First-principles data

Within r²SCAN, Mn2AlCoC4 (C2) (remark: doubtful) is found to have a volume per atom of 10.6 A^3/atom.
Zn5Ni6Ta (Cmmm, no. 65) was studied in r²SCAN, where its ρ × λ (worst axis) equals 48.5 ×10⁻¹⁶ Ω m².
Within r²SCAN+rVV10, Tl3I2Br (Immm, no. 71) is found to have a bulk modulus B_0 of 19 GPa.
Electrons in kotoite-type cadmium orthoborate was studied in r²SCAN + SOC, where its max. power factor/τ (T = 600 K) equals 7.1 ×10¹⁰ W/(m K² s) and its max. power factor/τ (T = 900 K) equals 13 ×10¹⁰ W/(m K² s).
Within r²SCAN+U, Mn2CoBa3O9 (C2/m, no. 12) is found to have an average Bader volume per Ba atom of 21.5 Å3, an average Bader volume per Co atom of 6.6 Å3, an average Bader volume per Mn atom of 6.7 Å3 and an average Bader volume per O atom of 12.1 Å3.
SnLiNaF6 (P-31c, no. 163) was studied in r²SCAN, where its CBM effective mass equals 0.76 m_0.
CuPdMnGe2 (I-4m2, no. 119) was studied in GGA-PBEsol, where its lowest Γ-point phonon frequency excluding acoustic modes (imaginary reported as negative) equals -31.67 cm⁻¹.
PdCuBr4 (C2/m, no. 12) was studied in r²SCAN+U+rVV10, where its convex hull distance ΔE_hull equals 27 meV/atom and its ρ equals 5.13 g/cm³.
LaZnB5O10 (lanthanum zinc pentaborate) (P2_1/c, no. 14) was studied in r²SCAN, where its 11 component of the elastic stiffness tensor in Voigt notation equals 226 GPa, its 12 component of the elastic stiffness tensor in Voigt notation equals 109 GPa, its 13 component of the elastic stiffness tensor in Voigt notation equals 137 GPa, its 22 component of the elastic stiffness tensor in Voigt notation equals 263 GPa, its 23 component of the elastic stiffness tensor in Voigt notation equals 122 GPa and its 33 component of the elastic stiffness tensor in Voigt notation equals 238 GPa.
Within r²SCAN, Ge2BiAsTe5 (Cm, no. 8) is found to have a lowest Γ-point phonon frequency excluding acoustic modes (imaginary reported as negative) of -63.72 cm⁻¹.
A (010)-oriented surface of Ba3Mo2O18P4 (P-1, no. 2) (terminated by O over O and Ba2O2) was studied in r²SCAN+U, where its surface relaxation Δz of the outer O atoms (relative to the slab center, outward positive) equals -0.06 Å.
AlFe3C (R-3m, no. 166) was studied in r²SCAN, where its ρ equals 6.18 g/cm³.